compound	symmetry	method	result
Ni<sub>2</sub>CoSc<sub>8</sub>	No. 12	r²SCAN	plasma frequency 1.79 eV; rms Fermi velocity 1.69 ×10⁵ m/s; resistivity times mean free path 28.3 ×10⁻¹⁶ Ω m²; lowest plasma frequency 1.35 eV; highest plasma frequency 2.22 eV; resistivity times mean free path along best axis 18.7 ×10⁻¹⁶ Ω m²
Ti<sub>4</sub>AsN<sub>3</sub>	No. 194	r²SCAN	plasma frequency 2.79 eV; rms Fermi velocity 3.22 ×10⁵ m/s; resistivity times mean free path 22.5 ×10⁻¹⁶ Ω m²; lowest plasma frequency 2.76 eV; highest plasma frequency 2.85 eV; resistivity times mean free path along best axis 22.4 ×10⁻¹⁶ Ω m²
Y<sub>8</sub>As<sub>3</sub>PS<sub>3</sub>	No. 166	r²SCAN	plasma frequency 2.88 eV; rms Fermi velocity 4.02 ×10⁵ m/s; resistivity times mean free path 27.4 ×10⁻¹⁶ Ω m²; lowest plasma frequency 2.86 eV; highest plasma frequency 2.89 eV; resistivity times mean free path along best axis 26.5 ×10⁻¹⁶ Ω m²
RuLiO<sub>2</sub>	No. 58	r²SCAN	plasma frequency 3.72 eV; rms Fermi velocity 3.48 ×10⁵ m/s; resistivity times mean free path 13.8 ×10⁻¹⁶ Ω m²; lowest plasma frequency 2.29 eV; highest plasma frequency 5.49 eV; resistivity times mean free path along best axis 7.53 ×10⁻¹⁶ Ω m²
Sc<sub>8</sub>Se	No. 189	r²SCAN	plasma frequency 2.40 eV; rms Fermi velocity 2.17 ×10⁵ m/s; resistivity times mean free path 19.8 ×10⁻¹⁶ Ω m²; lowest plasma frequency 1.49 eV; highest plasma frequency 3.59 eV; resistivity times mean free path along best axis 9.63 ×10⁻¹⁶ Ω m²
Ir<sub>3</sub>VLa<sub>2</sub>P<sub>4</sub>	No. 115	r²SCAN	plasma frequency 3.19 eV; rms Fermi velocity 4.33 ×10⁵ m/s; resistivity times mean free path 22.0 ×10⁻¹⁶ Ω m²; lowest plasma frequency 1.61 eV; highest plasma frequency 3.74 eV; resistivity times mean free path along best axis 16.3 ×10⁻¹⁶ Ω m²
Pd<sub>3</sub>Ni	No. 139	r²SCAN	plasma frequency 5.54 eV; rms Fermi velocity 3.91 ×10⁵ m/s; resistivity times mean free path 8.07 ×10⁻¹⁶ Ω m²; lowest plasma frequency 5.33 eV; highest plasma frequency 5.64 eV; resistivity times mean free path along best axis 7.49 ×10⁻¹⁶ Ω m²
AlZnV<sub>4</sub>	No. 123	r²SCAN	plasma frequency 2.59 eV; rms Fermi velocity 2.65 ×10⁵ m/s; resistivity times mean free path 20.8 ×10⁻¹⁶ Ω m²; lowest plasma frequency 0.96 eV; highest plasma frequency 3.10 eV; resistivity times mean free path along best axis 14.6 ×10⁻¹⁶ Ω m²
ZrNi6Zn5	P2/m	r²SCAN	plasma frequency 3.59 eV; rms Fermi velocity 3.80 ×10⁵ m/s; resistivity times mean free path 16.4 ×10⁻¹⁶ Ω m²; lowest plasma frequency 2.50 eV; highest plasma frequency 4.71 eV; resistivity times mean free path along best axis 10.4 ×10⁻¹⁶ Ω m²
Ga<sub>3</sub>Zn<sub>8</sub>La<sub>3</sub>	No. 12	r²SCAN	plasma frequency 3.32 eV; rms Fermi velocity 4.85 ×10⁵ m/s; resistivity times mean free path 23.6 ×10⁻¹⁶ Ω m²; lowest plasma frequency 2.59 eV; highest plasma frequency 3.75 eV; resistivity times mean free path along best axis 17.6 ×10⁻¹⁶ Ω m²
CoS	C2/m	r²SCAN+rVV10	plasma frequency 2.55 eV; rms Fermi velocity 3.11 ×10⁵ m/s; resistivity times mean free path 25.3 ×10⁻¹⁶ Ω m²; lowest plasma frequency 0.41 eV; highest plasma frequency 3.11 eV; resistivity times mean free path along best axis 15.2 ×10⁻¹⁶ Ω m²
Ga<sub>4</sub>Cu<sub>4</sub>Pd	No. 139	r²SCAN	plasma frequency 8.07 eV; rms Fermi velocity 11.7 ×10⁵ m/s; resistivity times mean free path 9.01 ×10⁻¹⁶ Ω m²; lowest plasma frequency 8.05 eV; highest plasma frequency 8.12 eV; resistivity times mean free path along best axis 8.75 ×10⁻¹⁶ Ω m²
Ni<sub>2</sub>AgS<sub>4</sub>	No. 227	r²SCAN	plasma frequency 2.27 eV; rms Fermi velocity 3.06 ×10⁵ m/s; resistivity times mean free path 31.9 ×10⁻¹⁶ Ω m²; spin polarisation of current 100 %
Al<sub>2</sub>PtPd<sub>3</sub>La<sub>2</sub>	No. 156	r²SCAN	plasma frequency 4.51 eV; rms Fermi velocity 5.73 ×10⁵ m/s; resistivity times mean free path 14.7 ×10⁻¹⁶ Ω m²; lowest plasma frequency 3.53 eV; highest plasma frequency 4.93 eV; resistivity times mean free path along best axis 12.9 ×10⁻¹⁶ Ω m²
MgLa<sub>2</sub>CSb	No. 123	r²SCAN	plasma frequency 3.51 eV; rms Fermi velocity 5.68 ×10⁵ m/s; resistivity times mean free path 23.2 ×10⁻¹⁶ Ω m²; lowest plasma frequency 3.11 eV; highest plasma frequency 4.18 eV; resistivity times mean free path along best axis 17.5 ×10⁻¹⁶ Ω m²
ZnAg<sub>3</sub>La<sub>3</sub>	No. 12	r²SCAN	plasma frequency 2.33 eV; rms Fermi velocity 2.51 ×10⁵ m/s; resistivity times mean free path 24.8 ×10⁻¹⁶ Ω m²; lowest plasma frequency 2.01 eV; highest plasma frequency 2.75 eV; resistivity times mean free path along best axis 19.2 ×10⁻¹⁶ Ω m²